First-principles data

## Ba2NbO9P2F (space group P2_1)
r2SCAN results
mean Bader basin volume V_Bader of Ba: 24.9 Å3
mean Bader basin volume V_Bader of Nb: 9.0 Å3
mean Bader basin volume V_Bader of P: 2.9 Å3
mean Bader basin volume V_Bader of O: 16.5 Å3
mean Bader basin volume V_Bader of F: 16.0 Å3

## HgCd2Te3 (space group Cmc21)
r²SCAN+rVV10 results
mean Bader basin volume V_Bader of Hg: 29.6 Å3
mean Bader basin volume V_Bader of Cd: 24.5 Å3
mean Bader basin volume V_Bader of Te: 42.9 Å3

## C15H15NO (space group P2_1)
r²SCAN+rVV10 results
mean Bader basin volume V_Bader of C: 10.6 Å3
mean Bader basin volume V_Bader of H: 6.1 Å3
mean Bader basin volume V_Bader of O: 15.0 Å3
mean Bader basin volume V_Bader of N: 13.9 Å3

## ordered Hg0.5Zn0.5NiF4 (space group Cmmm)
r²SCAN+U results
mean Bader basin volume V_Bader of Hg: 17.5 Å3
mean Bader basin volume V_Bader of Zn: 8.5 Å3
mean Bader basin volume V_Bader of Ni: 9.2 Å3
mean Bader basin volume V_Bader of F: 13.2 Å3

## Am4FeOS6 (space group P6_3mc)
r2SCAN results
mean Bader basin volume V_Bader of Fe: 10.9 Å3
mean Bader basin volume V_Bader of Am: 19.2 Å3
mean Bader basin volume V_Bader of O: 11.7 Å3
mean Bader basin volume V_Bader of S: 24.2 Å3

## Ga2Ir2AcLi (space group P-3m1)
r2SCAN results
mean Bader basin volume V_Bader of Li: 3.2 Å3
mean Bader basin volume V_Bader of Ac: 24.9 Å3
mean Bader basin volume V_Bader of Ir: 27.9 Å3
mean Bader basin volume V_Bader of Ga: 15.4 Å3

## MgTi5Co4 (space group P4/mmm)
r2SCAN results
mean Bader basin volume V_Bader of Mg: 8.2 Å3
mean Bader basin volume V_Bader of Ti: 13.6 Å3
mean Bader basin volume V_Bader of Co: 17.5 Å3

## Cu2CdO4 (space group I41/a)
r2SCAN results
mean Bader basin volume V_Bader of Cu: 8.8 Å3
mean Bader basin volume V_Bader of Cd: 13.4 Å3
mean Bader basin volume V_Bader of O: 10.9 Å3

## Co8NbY3 (space group R3m)
r2SCAN results
mean Bader basin volume V_Bader of Y: 14.0 Å3
mean Bader basin volume V_Bader of Nb: 16.2 Å3
mean Bader basin volume V_Bader of Co: 14.8 Å3

## Ga2PdMgBa (space group Imm2)
r2SCAN results
mean Bader basin volume V_Bader of Ba: 26.5 Å3
mean Bader basin volume V_Bader of Mg: 7.8 Å3
mean Bader basin volume V_Bader of Pd: 29.5 Å3
mean Bader basin volume V_Bader of Ga: 25.2 Å3

## BaFe2CmO5 (space group P4/mmm)
r²SCAN+U results
mean Bader basin volume V_Bader of Ba: 21.8 Å3
mean Bader basin volume V_Bader of Fe: 9.4 Å3
average Bader volume of Cm: 16.1 Å3
mean Bader basin volume V_Bader of O: 12.4 Å3

## ZnNi6B2 (space group Immm)
r2SCAN results
mean Bader basin volume V_Bader of Ni: 10.3 Å3
mean Bader basin volume V_Bader of Zn: 10.1 Å3
mean Bader basin volume V_Bader of B: 6.9 Å3